skutterudite RuSb$_{3}$
functional: DFT-r2SCAN
density: 7.63 g/cm³
energy above competing phases: 69 meV/atom
cohesive energy: 3.63 eV/atom
states at Fermi level: 1.04 per eV per atom

UHfNb2C4 (P2/m)
functional: DFT-r2SCAN
density: 10.85 g/cm³
energy above competing phases: 11 meV/atom
cohesive energy: 7.60 eV/atom
states at Fermi level: 0.46 per eV per atom

LiCrSiO4 (P4122)
functional: r2SCAN+U
density: 4.01 g/cm³
energy above competing phases: 27 meV/atom

In$_{2}$Mn$_{2}$O$_{7}$ (Fd$\bar{3}$m)
functional: r2SCAN+U
density: 6.50 g/cm³
energy above competing phases: -26 meV/atom

amorphous Co55Fe24B21
functional: DFT-r2SCAN
remark: a learned potential made the glass
density: 8.03 g/cm³

CuC$_{2}$N$_{4}$H$_{3}$ (P2$_{1}$/c)
functional: r2SCAN+rVV10
density: 2.69 g/cm³
energy above competing phases: 147 meV/atom
cohesive energy: 4.60 eV/atom

RuGd$_{2}$O$_{5}$ (C2/m)
functional: r2SCAN+rVV10
density: 7.60 g/cm³
energy above competing phases: 32 meV/atom
cohesive energy: 6.53 eV/atom

Sc$_{2}$PoS$_{2}$ (Immm)
functional: r2SCAN+rVV10
density: 4.71 g/cm³
cohesive energy: 5.22 eV/atom

Si2CO6 (Imma)
functional: DFT-r2SCAN
density: 2.44 g/cm³
energy above competing phases: 17 meV/atom
cohesive energy: 6.23 eV/atom

amorphous Zr75Ni25
functional: DFT-r2SCAN
remark: a learned potential made the glass
density: 6.95 g/cm³

amorphous Sn46Zn22In16W16 oxide
functional: r2SCAN+rVV10
remark: a learned potential made the glass
density: 6.533 g/cm³
Young's modulus: 97.905 GPa
mean coordination of the cations: 5.384
mean bond length: 2.033 Å
formation energy: -1.831 eV/atom

V$_{2}$AcLi$_{2}$O$_{6}$ (Pmma)
functional: DFT-r2SCAN
density: 6.05 g/cm³
energy above competing phases: 90 meV/atom
cohesive energy: 5.81 eV/atom